{"compound": "KPO₃", "space_group": "Pnma", "method": "r2SCAN", "nearest neighbours (P–O) [Å]": 1.49, "nearest neighbours (K–O) [Å]": 2.75}
{"compound": "Sc₅As₄Te", "space_group": "Immm", "method": "r2SCAN", "nearest neighbours (Sc–As) [Å]": 2.65, "nearest neighbours (Sc–Te) [Å]": 2.79}